First-principles data

- diamond cubic Si (space group Fd-3m), As on Si's site next to Zn on Si's site: HSE06 binding energy (positive if they attract) (Fermi level at the valence band's top) 0.71 eV, binding energy (positive if they attract) (Fermi level at mid-gap) 1.27 eV, binding energy (positive if they attract) (Fermi level at the conduction band's bottom) 1.32 eV, binding energy (positive if they attract) (between neutral defects) 1.84 eV
- ordered W0.25Mo0.75B (space group Amm2): r2SCAN volume 10.3 Å³/atom